First-principles data

We ran DFT-r2SCAN on Ti3Ir2CoAl3 (space group P-62m) and found that its total magnetic moment is 0.46 μB/formula unit.
We ran r2SCAN+rVV10 on Cr₄Sb₂P₃ (space group No. 12) (remark: the magnetic order is undecided) and found that its net magnetic moment per formula unit is 5.80 μB.